Calculated properties

## Ti6Ga2C (space group Fm-3m)
r²SCAN results
permittivity at 633 nm (ε1): 4.3
permittivity at 633 nm (ε2): 22

## NiPdTe3 (space group Pm)
r²SCAN results
permittivity at 633 nm (ε1): -12
permittivity at 633 nm (ε2): 20